First-principles data

compound	symmetry	method	result
MgAl	#166	PW91	unit cell volume (hexagonal axes) 117.6 Å³; number of formula units Z 3
rock-salt PbTe	Fm-3m	PBEsol	unit-cell volume 265.8 Å³; number of atoms in the cell 8
Cd3ZnSe4	#4	PBE	conventional cell volume 444.6 Å³; number of formula units Z 2; volume per atom 27.79 Å³
Cs2SO3	#164	PBEsol	unit cell volume (Z = 2) 276.2 Å³
RbAuTeSe2	C2/c	r²SCAN	unit cell volume 659.3 Å³; number of atoms in the cell 20
ordered CdSe0.5Te0.5	#156	Stillinger-Weber (force field)	unit cell volume (4 atoms) 122.9 Å³
Ba3Bi5Sb4	#123	r2SCAN+rVV10	conventional cell volume (12 atoms) 384.7 Å³
olivine-type cadmium orthogermanate	-	HSE06	cell volume 386.7 Å³; number of atoms in the cell 28
NbCr2Se5S	#8	rev-vdW-DF2	unit-cell volume (18 atoms) 361.1 Å³
ordered Pd2Ge0.75Si0.25	#25	LDA	unit cell volume (12 atoms) 169.8 Å³; volume per atom 14.15 Å³
IrRu8	#139	HSE06	volume of the conventional unit cell 240.0 Å³; number of atoms in the cell 18
In7N3Sb2As2	#1	PBEsol	unit cell volume (Z = 1) 321.7 Å³; volume per atom 22.98 Å³